Computed values

With r2SCAN meta-GGA, we obtain for Fe1 Li1 O6 Pr2 [No. 14] a unit cell volume (20 atoms) of 222.0 Å³ and a volume per atom of 11.10 Å³.
With DFT (PBEsol), we obtain for Al1 B1 P2 [No. 156] a unit cell volume of 63.13 Å³ and a number of atoms in the cell of 4.
With DFT (PBEsol), we obtain for CaZrC4 [P-1] a unit cell volume (Z = 1) of 75.96 Å³ and a volume per atom of 12.66 Å³.
Calculations on Ba2GaSe4 [P21/c] with RPBE yield a unit cell volume of 1875 Å³ and a number of atoms in the cell of 56.